Simulation summary

Task: estimate the DFT (r2SCAN) result for Sr6Mg23 (space group Fm-3m).
Answer: unit cell volume (116 atoms) 3304 Å³

Task: estimate the DFT (PBEsol) result for monoclinic CdHgSn₂S₂ (space group Pm).
Answer: unit cell volume 150.0 Å³ and number of formula units Z 1

Task: estimate the DFT (LDA) result for rhombohedral InAl₃PSb₃ (space group R3m).
Answer: cell volume (hexagonal axes) 658.2 Å³, number of formula units Z 3 and volume per atom 27.43 Å³

Task: estimate the DFT (PBE) result for RbMnP (space group P4/nmm).
Answer: cell volume (Z = 2) 182.9 Å³

Task: estimate the DFT (r2SCAN) result for FeSi (space group P21/c).
Answer: volume of the unit cell 87.60 Å³ and number of atoms in the cell 8

Q: What does DFT (r2SCAN) give for chalcopyrite silver selenogallate?
A: The unit-cell volume (16 atoms) is 397.9 Å³ and the volume per atom is 24.87 Å³.

Q: What does r²SCAN+rVV10 give for TlRhO2 (space group P21/m)?
A: The volume of the conventional unit cell (8 atoms) is 119.3 Å³.

Task: estimate the DFT (LDA) result for orthorhombic MoPN₃ (space group Amm2).
Answer: unit cell volume 131.4 Å³ and number of atoms in the cell 10

Task: estimate the Stillinger-Weber (force field) result for orthorhombic mercury(II) sulfide (HgS) (space group Pmmn).
Answer: cell volume (Z = 6) 346.3 Å³ and volume per atom 28.86 Å³

Task: estimate the r²SCAN+rVV10 result for triclinic Lu₆PtCl₁₀ (space group P-1).
Answer: conventional cell volume 441.5 Å³ and number of formula units Z 1

Q: What does PET-OMAD-S (machine-learned potential) give for zinc-blende BP (space group F-43m)?
A: The cell volume is 92.28 Å³ and the number of formula units Z is 4.

Q: What does DFT (r2SCAN) give for rhombohedral bismuth antimonide (BiSb) (space group R3m)?
A: The cell volume (hexagonal axes, Z = 3) is 205.2 Å³ and the volume per atom is 34.19 Å³.

Q: What does DFT (r2SCAN) give for monoclinic Cu₅Al₉TiS₂₀ (space group Cm)?
A: The unit cell volume is 2437 Å³ and the number of formula units Z is 4.

Task: estimate the DFT (r2SCAN) result for cubic V₆CoSi (space group Pm-3).
Answer: conventional cell volume 100.5 Å³ and number of formula units Z 1

Q: What does DFT (PBEsol) give for TiVSn2O8 (space group Immm)?
A: The unit cell volume (Z = 2) is 266.3 Å³.

Q: What does GFN1-xTB (tight binding) give for TiC (space group P63/mmc)?
A: The unit cell volume is 46.31 Å³, the number of formula units Z is 2 and the volume per atom is 11.58 Å³.

Task: estimate the DFT (r2SCAN) result for hexagonal tungsten monophosphide (WP) (space group P6₃mc).
Answer: unit-cell volume 65.44 Å³, number of atoms in the cell 4 and volume per atom 16.36 Å³

Q: What does DFT (r2SCAN) give for cubic Cs₄SiTe₄ (space group P-43n)?
A: The conventional cell volume (72 atoms) is 3551 Å³.

Q: What does DFT (PBEsol) give for hexagonal KCu₄In₆ (space group P-6m2)?
A: The unit-cell volume (11 atoms) is 223.2 Å³.

Task: estimate the MACE-MPA-0 (machine-learned potential) result for rhombohedral ZnB₂GeO₆ (space group R-3).
Answer: unit-cell volume (hexagonal axes) 273.1 Å³ and number of formula units Z 3

Task: estimate the PET-OMat-S (machine-learned potential) result for rhombohedral RbAcSeTe (space group R3m).
Answer: unit-cell volume (hexagonal axes) 487.4 Å³ and number of formula units Z 3

Task: estimate the DFT (r2SCAN) result for monoclinic arsenic monoxide (AsO) (space group P2₁/c).
Answer: unit cell volume 138.3 Å³ and number of formula units Z 4

Task: estimate the DFT (r2SCAN) result for Sr(OH)2 (space group Pnma).
Answer: cell volume V (20 atoms) 232.6 Å³

Task: estimate the DFT (r2SCAN) result for tetragonal Hf₂FePdCu₂Al₂ (space group P-4m2).
Answer: conventional cell volume (8 atoms) 120.1 Å³ and volume per atom 15.01 Å³